In4Au3La (P4/mmm), element: La
functional: PBEsol, harmonic
PBEsol first phonon gap edge ratio (upper/lower, 1 if gapless): 1
PBEsol zero-point energy: 17.8 meV/atom
phonon entropy at 298 K calculated with the PBEsol functional: 381.6 J/(mol K)
constant-volume heat capacity at 298 K (PBEsol, harmonic approximation): 195.2 J/(mol K)
mean vibration frequency ⟨ω⟩ of lanthanum atoms with the PBEsol functional: 67 cm-1
DFT-PBEsol per-axis ⟨u²⟩^(1/2) of La at T = 298 K: 0.121 Å

cesium iodide (CsI) (Fm-3m), element: Cs
functional: PBEsol, harmonic
PBEsol first phonon gap edge ratio (upper/lower, 1 if gapless): 1
PBEsol zero-point energy: 8.9 meV/atom
phonon entropy at 298 K calculated with the PBEsol functional: 126.8 J/(mol K)
constant-volume heat capacity at 298 K (PBEsol, harmonic approximation): 49.6 J/(mol K)
mean vibration frequency ⟨ω⟩ of cesium atoms with the PBEsol functional: 48 cm-1
DFT-PBEsol per-axis ⟨u²⟩^(1/2) of Cs at T = 298 K: 0.211 Å
expt.: CsI (Pm-3m): standard entropy 127 J/(mol K) (298 K), heat capacity 52.8 J/(mol K) (298 K)

AlCmO3 (R-3c)
functional: PBEsol, harmonic
PBEsol first phonon gap edge ratio (upper/lower, 1 if gapless): 1
PBEsol zero-point energy: 68.0 meV/atom
phonon entropy at 298 K calculated with the PBEsol functional: 2.39 k_B per atom
constant-volume heat capacity at 298 K (PBEsol, harmonic approximation): 2.26 k_B per atom

Li5NaF6 (P-3m1)
functional: PBEsol, harmonic
PBEsol first phonon gap edge ratio (upper/lower, 1 if gapless): 1
PBEsol zero-point energy: 55.1 meV/atom
phonon entropy at 298 K calculated with the PBEsol functional: 238 J/(mol K)
constant-volume heat capacity at 298 K (PBEsol, harmonic approximation): 251 J/(mol K)

NbLiN2 (P2_1/m)
functional: PBEsol, harmonic
PBEsol first phonon gap edge ratio (upper/lower, 1 if gapless): 1
PBEsol zero-point energy: 70.3 meV/atom
phonon entropy at 298 K calculated with the PBEsol functional: 70.0 J/(mol K)
constant-volume heat capacity at 298 K (PBEsol, harmonic approximation): 74.4 J/(mol K)

BiYCl6 (P-3)
functional: PBEsol, harmonic
PBEsol first phonon gap edge ratio (upper/lower, 1 if gapless): 1
PBEsol zero-point energy: 29.3 meV/atom
phonon entropy at 298 K calculated with the PBEsol functional: 282.4 J/(mol K)
constant-volume heat capacity at 298 K (PBEsol, harmonic approximation): 188.8 J/(mol K)

yttrium scandate (YScO3) (R3c)
functional: PBEsol, harmonic
PBEsol first phonon gap edge ratio (upper/lower, 1 if gapless): 1.09
PBEsol zero-point energy: 62.4 meV/atom
phonon entropy at 298 K calculated with the PBEsol functional: 94.0 J/(mol K)
constant-volume heat capacity at 298 K (PBEsol, harmonic approximation): 98.5 J/(mol K)

Sc2ON (R-3m), element: Sc
functional: PBEsol, harmonic
PBEsol first phonon gap edge ratio (upper/lower, 1 if gapless): 1.03
PBEsol zero-point energy: 67.0 meV/atom
phonon entropy at 298 K calculated with the PBEsol functional: 63.2 J/(mol K)
mean vibration frequency ⟨ω⟩ of scandium atoms with the PBEsol functional: 276 cm-1
PBEsol ⟨F⟩ of Sc: 216 N/m
DFT-PBEsol per-axis ⟨u²⟩^(1/2) of Sc at T = 0 K: 0.0385 Å

Sn3Sc5 (P6_3/mcm)
functional: PBEsol, harmonic
PBEsol first phonon gap edge ratio (upper/lower, 1 if gapless): 1.04
PBEsol zero-point energy: 29.7 meV/atom
phonon entropy at 298 K calculated with the PBEsol functional: 272.8 J/(mol K)

NiLiNaH4 (Pmmm)
functional: PBEsol, harmonic
PBEsol first phonon gap edge ratio (upper/lower, 1 if gapless): 1.06
PBEsol zero-point energy: 129.3 meV/atom
phonon entropy at 298 K calculated with the PBEsol functional: 102.9 J/(mol K)
constant-volume heat capacity at 298 K (PBEsol, harmonic approximation): 96.6 J/(mol K)

SnRh2Sc (Fm-3m)
functional: PBEsol, harmonic
PBEsol first phonon gap edge ratio (upper/lower, 1 if gapless): 1.24
PBEsol zero-point energy: 29.2 meV/atom
phonon entropy at 298 K calculated with the PBEsol functional: 137.2 J/(mol K)

TaH2 (Fm-3m), element: H
functional: PBEsol, harmonic
PBEsol first phonon gap edge ratio (upper/lower, 1 if gapless): 7.38
PBEsol zero-point energy: 165.5 meV/atom
phonon entropy at 298 K calculated with the PBEsol functional: 43.2 J/(mol K)
constant-volume heat capacity at 298 K (PBEsol, harmonic approximation): 28.5 J/(mol K)
mean vibration frequency ⟨ω⟩ of hydrogen atoms with the PBEsol functional: 1277 cm-1
DFT-PBEsol per-axis ⟨u²⟩^(1/2) of H at T = 298 K: 0.132 Å

sodium triniobate (NaNb3O8) (Ibam)
functional: PBEsol, harmonic
PBEsol first phonon gap edge ratio (upper/lower, 1 if gapless): 1
PBEsol zero-point energy: 68.2 meV/atom
phonon entropy at 298 K calculated with the PBEsol functional: 230 J/(mol K)
constant-volume heat capacity at 298 K (PBEsol, harmonic approximation): 227 J/(mol K)

calcium nickel nitride (CaNiN) (P4/mmm)
functional: PBEsol, harmonic
PBEsol first phonon gap edge ratio (upper/lower, 1 if gapless): 1.96
PBEsol zero-point energy: 59.0 meV/atom
phonon entropy at 298 K calculated with the PBEsol functional: 68.1 J/(mol K)

AuLiTe (F-43m), element: Te
functional: PBEsol, harmonic
PBEsol first phonon gap edge ratio (upper/lower, 1 if gapless): 1.23
PBEsol zero-point energy: 26.3 meV/atom
phonon entropy at 298 K calculated with the PBEsol functional: 121.8 J/(mol K)
mean vibration frequency ⟨ω⟩ of tellurium atoms with the PBEsol functional: 115 cm-1
PBEsol ⟨F⟩ of Te: 108 N/m
DFT-PBEsol per-axis ⟨u²⟩^(1/2) of Te at T = 0 K: 0.038 Å

AlZnIr2 (Fm-3m), element: Zn
functional: PBEsol, harmonic
PBEsol first phonon gap edge ratio (upper/lower, 1 if gapless): 1.29
PBEsol zero-point energy: 36.1 meV/atom
phonon entropy at 298 K calculated with the PBEsol functional: 122.4 J/(mol K)
mean vibration frequency ⟨ω⟩ of zinc atoms with the PBEsol functional: 208 cm-1
PBEsol ⟨F⟩ of Zn: 176 N/m
DFT-PBEsol per-axis ⟨u²⟩^(1/2) of Zn at T = 0 K: 0.0372 Å

LuTcB4 (Cmmm)
functional: PBEsol, harmonic
PBEsol first phonon gap edge ratio (upper/lower, 1 if gapless): 1.08
PBEsol zero-point energy: 87.8 meV/atom
phonon entropy at 298 K calculated with the PBEsol functional: 87.6 J/(mol K)

perovskite cesium calcium fluoride (CsCaF3)
functional: PBEsol, harmonic
PBEsol first phonon gap edge ratio (upper/lower, 1 if gapless): 1.09
PBEsol zero-point energy: 34.4 meV/atom
phonon entropy at 298 K calculated with the PBEsol functional: 170.5 J/(mol K)
octahedral rotation mode frequency in PBEsol (negative values denote imaginary frequencies): 69 cm-1

Mg2CdZn3 (P63/mmc)
functional: PBEsol, harmonic
PBEsol first phonon gap edge ratio (upper/lower, 1 if gapless): 1
PBEsol zero-point energy: 25.9 meV/atom
phonon entropy at 298 K calculated with the PBEsol functional: 226.8 J/(mol K)

lead metastannate (PbSnO3) (R3c)
functional: PBEsol, harmonic
PBEsol first phonon gap edge ratio (upper/lower, 1 if gapless): 1.1
PBEsol zero-point energy: 50.5 meV/atom
phonon entropy at 298 K calculated with the PBEsol functional: 135.5 J/(mol K)
constant-volume heat capacity at 298 K (PBEsol, harmonic approximation): 105.0 J/(mol K)

SrRh2Ge2 (I4/mmm), element: Ge
functional: PBEsol, harmonic
PBEsol first phonon gap edge ratio (upper/lower, 1 if gapless): 1.26
PBEsol zero-point energy: 31.0 meV/atom
phonon entropy at 298 K calculated with the PBEsol functional: 166.0 J/(mol K)
constant-volume heat capacity at 298 K (PBEsol, harmonic approximation): 117.5 J/(mol K)
mean vibration frequency ⟨ω⟩ of germanium atoms with the PBEsol functional: 188 cm-1
DFT-PBEsol per-axis ⟨u²⟩^(1/2) of Ge at T = 298 K: 0.075 Å

Tc2TaSb (Fm-3m), element: Sb
functional: PBEsol, harmonic
PBEsol first phonon gap edge ratio (upper/lower, 1 if gapless): 1
PBEsol zero-point energy: 30.7 meV/atom
phonon entropy at 298 K calculated with the PBEsol functional: 131.2 J/(mol K)
constant-volume heat capacity at 298 K (PBEsol, harmonic approximation): 94.4 J/(mol K)
mean vibration frequency ⟨ω⟩ of antimony atoms with the PBEsol functional: 163 cm-1
DFT-PBEsol per-axis ⟨u²⟩^(1/2) of Sb at T = 298 K: 0.058 Å

Si4O5(PO4)2 (P-1)
functional: PBEsol, harmonic
PBEsol first phonon gap edge ratio (upper/lower, 1 if gapless): 1.15
PBEsol zero-point energy: 102.8 meV/atom
phonon entropy at 298 K calculated with the PBEsol functional: 262 J/(mol K)

CaNH (R3m)
functional: PBEsol, harmonic
PBEsol first phonon gap edge ratio (upper/lower, 1 if gapless): 1.02
PBEsol zero-point energy: 132.3 meV/atom
phonon entropy at 298 K calculated with the PBEsol functional: 51.9 J/(mol K)